Q: What does HSE06+SOC give for the In₀.₃₁₂₅Al₀.₆₈₇₅As₀.₅₆₂₅Sb₀.₄₃₇₅/InAs₀.₃₇₅P₀.₅Sb₀.₁₂₅ heterojunction, strained to GaSb (001)?
A: The electron barrier from In₀.₃₁₂₅Al₀.₆₈₇₅As₀.₅₆₂₅Sb₀.₄₃₇₅ into InAs₀.₃₇₅P₀.₅Sb₀.₁₂₅ is -0.804 eV, the hole barrier from In₀.₃₁₂₅Al₀.₆₈₇₅As₀.₅₆₂₅Sb₀.₄₃₇₅ into InAs₀.₃₇₅P₀.₅Sb₀.₁₂₅ is 0.154 eV, the theoretical bandgap of In₀.₃₁₂₅Al₀.₆₈₇₅As₀.₅₆₂₅Sb₀.₄₃₇₅ is 1.186 eV and the theoretical bandgap of InAs₀.₃₇₅P₀.₅Sb₀.₁₂₅ is 0.535 eV.

Q: What does HSE06+SOC give for the In₀.₆₈₇₅Al₀.₃₁₂₅As₀.₈₁₂₅P₀.₁₈₇₅/In₀.₆₂₅Al₀.₂₅Ga₀.₁₂₅As₀.₅P₀.₅ heterojunction, strained to InP (001)?
A: The electron barrier from In₀.₆₈₇₅Al₀.₃₁₂₅As₀.₈₁₂₅P₀.₁₈₇₅ into In₀.₆₂₅Al₀.₂₅Ga₀.₁₂₅As₀.₅P₀.₅ is 0.0870 eV, the hole barrier from In₀.₆₈₇₅Al₀.₃₁₂₅As₀.₈₁₂₅P₀.₁₈₇₅ into In₀.₆₂₅Al₀.₂₅Ga₀.₁₂₅As₀.₅P₀.₅ is 0.115 eV, the theoretical bandgap of In₀.₆₈₇₅Al₀.₃₁₂₅As₀.₈₁₂₅P₀.₁₈₇₅ is 1.17 eV and the theoretical bandgap of In₀.₆₂₅Al₀.₂₅Ga₀.₁₂₅As₀.₅P₀.₅ is 1.37 eV.

Task: estimate the HSE06+SOC result for the InP/In₀.₉₃₇₅Al₀.₀₆₂₅As₀.₄₃₇₅P₀.₅₆₂₅ heterojunction, strained to InP (001).
Answer: electron barrier from InP into In₀.₉₃₇₅Al₀.₀₆₂₅As₀.₄₃₇₅P₀.₅₆₂₅ -0.118 eV, hole barrier from InP into In₀.₉₃₇₅Al₀.₀₆₂₅As₀.₄₃₇₅P₀.₅₆₂₅ -0.233 eV, theoretical bandgap of InP 1.384 eV and theoretical bandgap of In₀.₉₃₇₅Al₀.₀₆₂₅As₀.₄₃₇₅P₀.₅₆₂₅ 1.034 eV

Task: estimate the a dielectric-dependent hybrid+SOC result for Sr0.5Pb0.5HfO3/Ba0.5Pb0.5HfO3 on BiIn0.75Lu0.25O3(001) (remark: this method failed a lab check: barrier for electrons).
Answer: electron barrier from Sr₀.₅Pb₀.₅HfO₃ into Ba₀.₅Pb₀.₅HfO₃ -0.186 eV

Q: What does a dielectric-dependent hybrid+SOC give for the Sr₀.₅Ba₀.₅ZrO₃/BaTi₀.₇₅Sn₀.₂₅O₃ heterojunction, strained to PbZr₀.₅Sn₀.₅O₃ (001) (remark: this method failed a lab check: barrier for electrons)?
A: The electron barrier from Sr0.5Ba0.5ZrO3 into BaTi0.75Sn0.25O3 is -1.599 eV.

Task: estimate the HSE06+SOC result for the AlSb₀.₂₅As₀.₇₅/GaSb₀.₅₆₂₅As₀.₄₃₇₅ heterojunction, strained to InP (001).
Answer: electron barrier from AlSb0.25As0.75 into GaSb0.5625As0.4375 -0.143 eV, hole barrier from AlSb0.25As0.75 into GaSb0.5625As0.4375 -0.664 eV, theoretical bandgap of AlSb0.25As0.75 1.500 eV and theoretical bandgap of GaSb0.5625As0.4375 0.693 eV

Q: What does a dielectric-dependent hybrid+SOC give for the BiGa₀.₇₅Al₀.₂₅O₃/Ca₀.₅Ba₀.₅SnO₃ heterojunction, strained to K₀.₅Ag₀.₅Ta₀.₅Sb₀.₅O₃ (001) (remark: this method failed a lab check: barrier for electrons)?
A: The electron barrier from BiGa0.75Al0.25O3 into Ca0.5Ba0.5SnO3 is -0.418 eV.

Q: What does a dielectric-dependent hybrid+SOC give for the β-Ga₁.₅Al₀.₅O₃/β-AlGa₀.₇₅In₀.₂₅O₃ heterojunction, strained to β-Ga₂O₃ (001)?
A: The electron barrier from β-Ga1.5Al0.5O3 into β-AlGa0.75In0.25O3 is 0.166 eV, the theoretical bandgap of β-Ga1.5Al0.5O3 is 5.391 eV and the theoretical bandgap of β-AlGa0.75In0.25O3 is 5.706 eV.

Q: What does HSE06+SOC give for MgSe/Zn0.9375Mg0.0625Se0.25Te0.75 on InP(001)?
A: The electron barrier from MgSe into Zn₀.₉₃₇₅Mg₀.₀₆₂₅Se₀.₂₅Te₀.₇₅ is 0.067 eV, the hole barrier from MgSe into Zn₀.₉₃₇₅Mg₀.₀₆₂₅Se₀.₂₅Te₀.₇₅ is -1.713 eV, the theoretical bandgap of MgSe is 3.524 eV and the theoretical bandgap of Zn₀.₉₃₇₅Mg₀.₀₆₂₅Se₀.₂₅Te₀.₇₅ is 1.877 eV.

Q: What does HSE06+SOC give for the Ga₀.₆₈₇₅Al₀.₃₁₂₅N/AlN heterojunction, strained to Al₀.₄₃₇₅Ga₀.₅₆₂₅N (0001)?
A: The electron barrier from Ga0.6875Al0.3125N into AlN is 1.02 eV, the theoretical bandgap of Ga0.6875Al0.3125N is 3.90 eV and the theoretical bandgap of AlN is 5.32 eV.